DFT results

Cd2Hg3S3Se2 (Imm2) | r²SCAN | cell volume 544.7 Å³ | number of formula units Z 2 | volume per atom 27.23 Å³
Se5 Te1 (C2) | r²SCAN+rVV10 | cell volume (Z = 2) 334.9 Å³ | volume per atom 27.91 Å³
B2 Nb4 S1 Sn1 (Amm2) | PBEsol | cell volume 238.9 Å³ | number of formula units Z 2
WMoIrNi (Pmmm) | HSE06 | cell volume 55.21 Å³ | number of formula units Z 1